DFT results

Compound; Space group; Case; Method; Remark; Result; experiment
Zr4P3S; R-3m; -; r²SCAN; -; "elastic stiffness C11 231 GPa; elastic stiffness C12 71.3 GPa; elastic stiffness C13 94.8 GPa; elastic stiffness C33 189 GPa; elastic stiffness C44 100 GPa; elastic stiffness C14 -36.3 GPa"; -
FeCr2Se4; C2/m; -; r²SCAN; -; largest sphere-integrated spin magnetic moment 3.40 μ_B; ordered moment = 3.4 μB (monoclinic, for Fe, neutron diffraction)
Fm-3m TiN(100) on F-43m Li2AgSb(110), fit 2; -; -; r2SCAN+rVV10; this method failed a lab check: work of separation; ideal work of separation 0.812 J m⁻²; -
Ba4AsBr4Cl; Immm; -; PET-OMat-S (machine-learned potential); -; formation energy from the elements -2.1 eV per atom; -
K2ZnF4; I4/mmm; n-type carriers; HSE06 + spin-orbit coupling; -; "Seebeck coefficient (1e+18 cm⁻³ doping, 600 K) -499 μV K⁻¹; Seebeck coefficient (1e+19 cm⁻³ doping, 600 K) -303 μV K⁻¹; Seebeck coefficient (1e+20 cm⁻³ doping, 600 K) -128 μV K⁻¹"; -
Si3Ge (110) [diamond structure (100)] covered by MoP (0001); -; -; r2SCAN+rVV10 with HSE06 band edges; this method failed a lab check: a barrier's change between two metals on one substrate; "Φ_Bn 0.397 eV; Φ_Bp 0.428 eV"; -
Y2MgPt3Ge4; P-4m2; -; r²SCAN; -; "imaginary part of the interband dielectric function at 0.5 eV 57; imaginary part of the interband dielectric function at 0.75 eV 41; imaginary part of the interband dielectric function at 1 eV 28; imaginary part of the interband dielectric function at 1.25 eV 16; imaginary part of the interband dielectric function at 1.5 eV 14; imaginary part of the interband dielectric function at 2 eV 13"; -
ScHf; P-6m2; -; r²SCAN; -; bulk modulus B_0 82 GPa; -